Computed values

- Mg$_3$Ag$_2$Se$_4$ (P$\bar{4}$3m): PET-OMat-S (machine-learned potential) unit-cell volume 233.2 Å³, number of formula units Z 1
- ordered InGa$_{0.5}$Al$_{0.5}$S$_3$ (R3): PBE+D3 unit-cell volume (hexagonal axes, 30 atoms) 601.4 Å³, volume per atom 20.05 Å³
- Ge5Si8C (R3m): DFT (PBEsol) unit-cell volume (hexagonal axes, 42 atoms) 821.4 Å³, volume per atom 19.56 Å³
- 2H-MoSe2 (P63/mmc): r2SCAN+rVV10 unit-cell volume (Z = 2) 123.9 Å³
- NaBaBiWO$_6$ (P2$_1$/m): r2SCAN meta-GGA unit-cell volume (Z = 2) 313.0 Å³
- Sr$_2$RuCuZn$_6$ (C2/m): BEEF-vdW unit-cell volume (Z = 2) 441.7 Å³
- NbSe$_3$ (P2$_1$/m): r2SCAN+rVV10 unit-cell volume 170.9 Å³, number of atoms in the cell 8
- InGaPAs (P3m1): PET-OMAD-S (machine-learned potential) unit-cell volume 96.31 Å³, number of formula units Z 1
- LiIn (Pm$\bar{3}$m): PBEsol+SOC unit-cell volume 37.17 Å³, number of atoms in the cell 2
- OsRh4 (C2/m): r2SCAN meta-GGA unit-cell volume 137.9 Å³, number of formula units Z 2, volume per atom 13.79 Å³
- ZnPbAs$_2$ (R3m): PET-OMat-S (machine-learned potential) unit-cell volume (hexagonal axes, Z = 3) 331.4 Å³, volume per atom 27.62 Å³
- ScW$_6$Mo$_5$ (Immm): r2SCAN meta-GGA unit-cell volume 383.8 Å³, number of atoms in the cell 24, volume per atom 15.99 Å³
- Mg8Cu2AlZn (P422): MS-PBEl unit-cell volume (12 atoms) 232.3 Å³
- WMo$_5$ (P$\bar{3}$m1): PET-OMAD-S (machine-learned potential) unit-cell volume (6 atoms) 92.39 Å³
- ordered Mg$_{0.25}$Cd$_{0.25}$Zn$_{0.5}$Se (P3m1): PET-MAD-S 1.6 (machine-learned potential) unit-cell volume (8 atoms) 201.0 Å³
- ZrGe$_2$O$_6$ (P$\bar{3}$1m): MACE-MPA-0 (machine-learned potential) unit-cell volume (Z = 1) 97.95 Å³, volume per atom 10.88 Å³
- In$_7$N$_3$As$_3$Sb (Imm2): PET-OMAD-S (machine-learned potential) unit-cell volume (28 atoms) 635.7 Å³
- Ba6BiSc(BO3)6 (R-3): r2SCAN+rVV10 unit-cell volume (hexagonal axes, Z = 3) 1349 Å³
- Ba$_3$RhNbO$_7$ (I4mm): optB88-vdW unit-cell volume (Z = 2) 364.6 Å³
- La2Ni4GaAl3 (P-4m2): PET-OMat-S (machine-learned potential) unit-cell volume 177.1 Å³, number of atoms in the cell 10
- NbOI$_2$ (C2): PBE+D3(BJ) unit-cell volume (Z = 4) 425.5 Å³, volume per atom 26.59 Å³
- CoIr$_2$Al$_4$ (C2/m): SevenNet-l3i5 (machine-learned potential) unit-cell volume (14 atoms) 210.9 Å³, volume per atom 15.07 Å³
- Nb$_4$W$_2$Ta$_3$ (P$\bar{3}$m1): DFT (PBEsol) unit-cell volume (Z = 1) 153.3 Å³
- AlAg$_3$ (Pm$\bar{3}$m): MACE-MPA-0 (machine-learned potential) unit-cell volume (Z = 1) 68.76 Å³